Computed values

r²SCAN predicts that AgB2S4O16 [#2] has an elastic constant (C45) of -1.5 GPa, an elastic constant (C46) of 9.1 GPa and an elastic constant (C56) of -3.2 GPa.
r²SCAN predicts that Sr2Ag2Zn3 [#12] has an elastic constant (C44) of 23.0 GPa, an elastic constant (C55) of 9.9 GPa, an elastic constant (C66) of 14.0 GPa, an elastic constant (C15) of -3.5 GPa, an elastic constant (C25) of 3.3 GPa and an elastic constant (C35) of -2.3 GPa.
r²SCAN predicts that HfTiAg [P4/nmm] has an elastic constant (C11) of 164 GPa, an elastic constant (C12) of 109 GPa, an elastic constant (C13) of 82.7 GPa, an elastic constant (C33) of 195 GPa, an elastic constant (C44) of 59.1 GPa and an elastic constant (C66) of 83.6 GPa.
r²SCAN gives BaSrCaMgSi2O8 [#156] an elastic constant (C11) of 197 GPa, an elastic constant (C12) of 71.3 GPa, an elastic constant (C13) of 52.7 GPa, an elastic constant (C33) of 270 GPa, an elastic constant (C44) of 62.9 GPa and an elastic constant (C14) of -1.1 GPa.
r²SCAN predicts that Ba3Mn3N5 [P-1] has an elastic constant (C24) of 0.7 GPa, an elastic constant (C25) of -1.1 GPa, an elastic constant (C26) of 7.4 GPa, an elastic constant (C34) of -1.5 GPa, an elastic constant (C35) of -6.5 GPa and an elastic constant (C36) of 8.9 GPa.
r²SCAN predicts that Ca2NiSn2 [#59] has an elastic constant (C44) of 28.6 GPa, an elastic constant (C55) of 29.4 GPa and an elastic constant (C66) of 29.1 GPa.
r²SCAN predicts that Ni3In4 [C2/m] has an elastic constant (C44) of 48.0 GPa, an elastic constant (C55) of 46.0 GPa, an elastic constant (C66) of 30.5 GPa, an elastic constant (C15) of -20.8 GPa, an elastic constant (C25) of 11.1 GPa and an elastic constant (C35) of -10.2 GPa.
r²SCAN gives AgPtGaO4 [Imma] an elastic constant (C11) of 204 GPa, an elastic constant (C12) of 113 GPa, an elastic constant (C13) of 127 GPa, an elastic constant (C22) of 294 GPa, an elastic constant (C23) of 153 GPa and an elastic constant (C33) of 209 GPa.
r²SCAN predicts that Ca2LaSbO6 [#14] has an elastic constant (C44) of 55.9 GPa, an elastic constant (C55) of 55.6 GPa, an elastic constant (C66) of 68.1 GPa, an elastic constant (C15) of 3.6 GPa, an elastic constant (C25) of 22.0 GPa and an elastic constant (C35) of -18.5 GPa.
r²SCAN gives orthorhombic Ba2SiO4 [Pnma] an elastic constant (C11) of 165 GPa, an elastic constant (C12) of 56.3 GPa, an elastic constant (C13) of 54.8 GPa, an elastic constant (C22) of 128 GPa, an elastic constant (C23) of 47.3 GPa and an elastic constant (C33) of 120 GPa.
r2SCAN+U predicts that CaZnCoF6 [#163] has an elastic constant (C11) of 135 GPa, an elastic constant (C12) of 74.5 GPa, an elastic constant (C13) of 68.0 GPa, an elastic constant (C33) of 88.9 GPa, an elastic constant (C44) of 45.3 GPa and an elastic constant (C15) of 9.7 GPa.
r2SCAN+rVV10 predicts that Ca2HgAs2 [#36] has an elastic constant (C11) of 125 GPa, an elastic constant (C12) of 40.5 GPa, an elastic constant (C13) of 27.5 GPa, an elastic constant (C22) of 85.9 GPa, an elastic constant (C23) of 36.7 GPa and an elastic constant (C33) of 48.5 GPa.
r2SCAN+rVV10 predicts that C7H7Ag2BrO8S [#2] has an elastic constant (C45) of 2.1 GPa, an elastic constant (C46) of 5.3 GPa and an elastic constant (C56) of -0.2 GPa.
r²SCAN predicts that Ca3P4 [#43] has an elastic constant (C11) of 101 GPa, an elastic constant (C12) of 30.4 GPa, an elastic constant (C13) of 25.0 GPa, an elastic constant (C22) of 99.9 GPa, an elastic constant (C23) of 34.2 GPa and an elastic constant (C33) of 99.7 GPa.
r2SCAN+rVV10 gives Sb2S3 [#2] an elastic constant (C45) of -1.1 GPa, an elastic constant (C46) of -0.6 GPa and an elastic constant (C56) of -0.1 GPa.
r²SCAN gives Mg14AgAl [#123] an elastic constant (C11) of 72.8 GPa, an elastic constant (C12) of 17.2 GPa, an elastic constant (C13) of 41.9 GPa, an elastic constant (C33) of 45.7 GPa, an elastic constant (C44) of 33.2 GPa and an elastic constant (C66) of 19.4 GPa.
r²SCAN predicts that Sr2Bi2O2S3 [#12] has an elastic constant (C44) of 16.7 GPa, an elastic constant (C55) of 31.4 GPa, an elastic constant (C66) of 20.7 GPa, an elastic constant (C15) of 5.6 GPa, an elastic constant (C25) of 10.2 GPa and an elastic constant (C35) of 12.7 GPa.
r²SCAN predicts that Ta2WMo6 [#12] has an elastic constant (C46) of 25.3 GPa.
r²SCAN gives La2Pd2Ge [#15] an elastic constant (C44) of 31.5 GPa, an elastic constant (C55) of 30.4 GPa, an elastic constant (C66) of 30.6 GPa, an elastic constant (C15) of -7.6 GPa, an elastic constant (C25) of 12.7 GPa and an elastic constant (C35) of -3.8 GPa.
r²SCAN gives Ba3RhGa3 [#12] an elastic constant (C44) of 19.2 GPa, an elastic constant (C55) of 16.3 GPa, an elastic constant (C66) of 7.2 GPa, an elastic constant (C15) of 2.3 GPa, an elastic constant (C25) of 5.1 GPa and an elastic constant (C35) of 2.9 GPa.
r²SCAN predicts that Hf4AlC2Sb [#187] has an elastic constant (C11) of 247 GPa, an elastic constant (C12) of 95.6 GPa, an elastic constant (C13) of 89.6 GPa, an elastic constant (C33) of 274 GPa and an elastic constant (C44) of 108 GPa.
r²SCAN gives Ca2RhGa2 [C2/m] an elastic constant (C44) of 34.8 GPa, an elastic constant (C55) of 21.8 GPa, an elastic constant (C66) of 34.5 GPa, an elastic constant (C15) of -4.1 GPa, an elastic constant (C25) of 4.3 GPa and an elastic constant (C35) of -3.8 GPa.
r²SCAN predicts that Sc7S [#63] has an elastic constant (C44) of 37.7 GPa, an elastic constant (C55) of 53.7 GPa and an elastic constant (C66) of 43.6 GPa.
r²SCAN predicts that PdIrTe3 [#36] has an elastic constant (C11) of 174 GPa, an elastic constant (C12) of 84.5 GPa, an elastic constant (C13) of 77.2 GPa, an elastic constant (C22) of 155 GPa, an elastic constant (C23) of 83.9 GPa and an elastic constant (C33) of 134 GPa.